We ran r²SCAN on tetragonal Sr2RhPtSi2 (space group P-4m2, #115) and found that its E_form is -0.83 eV/atom.
When monoclinic MgCd5S4Se2 (space group Cm, #8) is calculated with r²SCAN, the E_form is -0.93 eV/atom.
When Ca2Bi2SbPO8 (space group Cm) is calculated with SevenNet-l3i5 (machine-learned potential), the E_form is -1.73 eV/atom.
We ran r²SCAN on triclinic Sc4Ti3O12 (space group P1, #1) and found that its E_form is -3.59 eV/atom.
We ran WC on FeNi2W (space group P4/mmm) (remark: doubtful: it includes the strain energy of another functional's geometry) and found that its E_form is -0.02 eV/atom.
We ran r²SCAN+rVV10 on monoclinic YAu3S3 (space group C2/c, #15) and found that its E_form is -0.90 eV/atom.
We ran r²SCAN on CoZn7 (space group Fm-3m) and found that its E_form is 0.01 eV/atom.
We ran r²SCAN+U on monoclinic Mg2Mn3O8 (space group C2/m, #12) and found that its E_form is -2.26 eV/atom.
Measurements on MnAl3 (phase not stated) find a formation enthalpy of -15.3 kcal/mol (298 K). We ran r²SCAN on orthorhombic MnAl3 (space group Pmmn, #59) and found that its E_form is -0.20 eV/atom.
We ran r²SCAN on tetragonal LaRh3As (space group I4mm, #107) and found that its E_form is -0.79 eV/atom.
We ran optB88-vdW on Ba2GaO3Br (space group P4/nmm) (remark: doubtful: it includes the strain energy of another functional's geometry) and found that its E_form is -2.72 eV/atom.
When rhombohedral AcWN3 (space group R3c, #161) is calculated with r²SCAN, the E_form is -1.20 eV/atom.